Computed values

Ni2IrGe in P4/mmm
functional: DFT-r2SCAN
absorption of a small sphere in water (400 to 700 nm): 11 μm²/μm³
absorption of a small sphere in water (700 to 1350 nm): 3.2 μm²/μm³

In<sub>8</sub>PdSc<sub>2</sub> in No. 123
functional: DFT-r2SCAN
elastic constant (C11): 114 GPa
elastic constant (C12): 42.3 GPa
elastic constant (C13): 54.3 GPa
elastic constant (C33): 110 GPa
elastic constant (C44): 22.3 GPa
elastic constant (C66): 22.0 GPa

Ba<sub>2</sub>NF in No. 166, p-type carriers
functional: HSE06+SOC
Seebeck coefficient at 300 K (doping 1e+18 per cm³): 787 μV/K
Seebeck coefficient at 300 K (doping 1e+19 per cm³): 589 μV/K
Seebeck coefficient at 300 K (doping 1e+20 per cm³): 391 μV/K
Seebeck coefficient at 300 K (doping 1e+21 per cm³): 198 μV/K

NbTi<sub>2</sub>Ge<sub>2</sub> in No. 127, neutral Nb vacancy defect (Vac<sub>Nb</sub>), 40 atoms per supercell
functional: DFT-r2SCAN
density of states within about 0.4 eV of the Fermi level: 0.564 states/eV per atom